r2SCAN+rVV10 with HSE06 band edges gives a HfS2 (0001)/CdTe (110) heterostructure a ΔE_v (HfS2 relative to CdTe) of -1.25 eV and a ΔE_c (HfS2 relative to CdTe) of -0.70 eV.

r2SCAN meta-GGA gives Pu3BaK4O12 (Im-3m) a ΔE_f of -2.6 eV atom⁻¹.